r²SCAN+rVV10 run on Cl3 Ga1 Te2 Zn2 (space group C2, no. 5) finished: total magnetic moment per formula unit = 0.00 μB
HSE06 run on La8 O32 Os1 V7 (space group P1, no. 1) (remark: the magnetic order is undecided) finished: total magnetic moment per formula unit = 1.00 μB
r2SCAN run on Au1 In1 O2 (space group R-3m, no. 166) finished: total magnetic moment per formula unit = 0.00 μB
r²SCAN50 run on Ca4 Hg1 Mn1 O6 (space group C2/m, no. 12) (remark: another spin order may be lower) finished: total magnetic moment per formula unit = 5.00 μB